Computed values

Q: What does r²SCAN give for LiTlO$_2$ (space group I4$_1$/amd)?
A: The unit-cell volume is 191.4 Å³ and the number of atoms in the cell is 16.

Task: estimate the HSE06 result for CaYAlO$_4$ (space group Cmc2$_1$).
Answer: volume of the unit cell (Z = 4) 314.2 Å³

Task: estimate the GGA-PBEsol result for PdAuZn (space group Cm).
Answer: unit cell volume (12 atoms) 179.6 Å³

Task: estimate the r2SCAN+U result for Ca$_2$WO$_5$ (space group P2$_1$).
Answer: unit-cell volume (Z = 4) 414.1 Å³

Q: What does r2SCAN+rVV10 give for NiCrTe$_4$ (space group C2/m)?
A: The cell volume V is 297.5 Å³, the number of atoms in the cell is 12 and the volume per atom is 24.79 Å³.

Task: estimate the GGA-PBE result for FePdB$_2$ (space group I$\bar{4}$m2).
Answer: unit-cell volume 147.6 Å³ and number of atoms in the cell 16

Task: estimate the SevenNet-0 (machine-learned potential) result for LaTiO$_2$Te (space group P4/mmm).
Answer: unit cell volume (5 atoms) 93.39 Å³

Task: estimate the r²SCAN result for LaHfTiIr2 (space group I-4m2).
Answer: cell volume 212.7 Å³ and number of atoms in the cell 10

Task: estimate the GGA-PBEsol result for Na3As (space group P63/mmc).
Answer: cell volume (8 atoms) 198.1 Å³

Q: What does PET-OMAD-S (machine-learned potential) give for Sn$_6$Si$_3$Ge (space group R3m)?
A: The volume of the conventional unit cell (hexagonal axes) is 860.5 Å³ and the number of atoms in the cell is 30.

Task: estimate the PET-MAD-S 1.6 (machine-learned potential) result for LiYSeTe (space group R3m).
Answer: unit cell volume (hexagonal axes, Z = 3) 309.1 Å³ and volume per atom 25.76 Å³

Q: What does r²SCAN give for La₂CuSiN₄ (space group P-1)?
A: The unit cell volume (32 atoms) is 486.1 Å³.

Q: What does GGA-PBEsol give for Zn$_3$Al$_4$Ga (space group R$\bar{3}$m)?
A: The unit cell volume (hexagonal axes, 24 atoms) is 374.5 Å³ and the volume per atom is 15.60 Å³.

Q: What does r²SCAN give for CaNiGe$_3$ (space group Pm$\bar{3}$n)?
A: The cell volume (40 atoms) is 701.6 Å³.

Task: estimate the GGA-PBEsol result for Au5Ag6Al3 (space group P3m1).
Answer: unit cell volume 231.4 Å³ and number of formula units Z 1

Q: What does HSE06 give for CaAl$_2$O$_4$ (space group P2$_1$/m)?
A: The volume of the conventional unit cell (14 atoms) is 144.3 Å³.